Simulation summary

Calculations on rubidium hexafluorozirconate (Rb2ZrF6) [P-3m1, #164] with r2SCAN meta-GGA yield a ⟨V_Bader⟩(Rb) of 24.8 Å³, a ⟨V_Bader⟩(Zr) of 9.8 Å³ and a ⟨V_Bader⟩(F) of 15.9 Å³.
With r2SCAN meta-GGA, we obtain for W7Mo5 [Cmmm] a ⟨V_Bader⟩(W) of 16.3 Å³ and a ⟨V_Bader⟩(Mo) of 15.1 Å³.
Calculations on LaMg2Ni2 [I4/mmm, #139] with r2SCAN meta-GGA yield a ⟨V_Bader⟩(La) of 23.3 Å³, a ⟨V_Bader⟩(Mg) of 7.7 Å³ and a ⟨V_Bader⟩(Ni) of 29.4 Å³.
With r²SCAN+rVV10, we obtain for Hg4SSe2Te [I-42m, #121] a ⟨V_Bader⟩(Hg) of 27.4 Å³, a ⟨V_Bader⟩(Te) of 38.0 Å³, a ⟨V_Bader⟩(Se) of 30.7 Å³ and a ⟨V_Bader⟩(S) of 26.5 Å³.
Calculations on Cl6HgSbV [P312, #149] with r²SCAN+U+rVV10 yield a ⟨V_Bader⟩(Hg) of 45.1 Å³, a ⟨V_Bader⟩(V) of 9.4 Å³, a ⟨V_Bader⟩(Sb) of 18.4 Å³ and a ⟨V_Bader⟩(Cl) of 30.5 Å³.
Calculations on AuGa3Sc4 [Pmm2, #25] with r2SCAN meta-GGA yield a ⟨V_Bader⟩(Sc) of 12.4 Å³, a ⟨V_Bader⟩(Au) of 30.1 Å³ and a ⟨V_Bader⟩(Ga) of 26.2 Å³.
With r2SCAN meta-GGA, we obtain for Au4Mg3Zn2 [C2/m, #12] a ⟨V_Bader⟩(Mg) of 5.8 Å³, a ⟨V_Bader⟩(Au) of 26.1 Å³ and a ⟨V_Bader⟩(Zn) of 14.9 Å³.
With r2SCAN meta-GGA, we obtain for Ti3Ni2Pt [P2/m] a ⟨V_Bader⟩(Ti) of 10.1 Å³, a ⟨V_Bader⟩(Ni) of 16.2 Å³ and a ⟨V_Bader⟩(Pt) of 21.5 Å³.